Computed values

HSE06 with spin–orbit coupling predicts that n-type carriers in zinc-blende magnesium selenide (F-43m, no. 216) has a Seebeck coefficient at 300 K (doping 1e+18 per cm³) of -293 μV/K, a Seebeck coefficient at 300 K (doping 1e+19 per cm³) of -120 μV/K and a Seebeck coefficient at 300 K (doping 1e+20 per cm³) of -31 μV/K. r2SCAN with spin–orbit coupling predicts that p-type carriers in Zr2Lu2O7 (C2/m, no. 12) has a Seebeck coefficient at 300 K (doping 1e+18 per cm³) of 686 μV/K, a Seebeck coefficient at 300 K (doping 1e+19 per cm³) of 488 μV/K, a Seebeck coefficient at 300 K (doping 1e+20 per cm³) of 296 μV/K and a Seebeck coefficient at 300 K (doping 1e+21 per cm³) of 135 μV/K.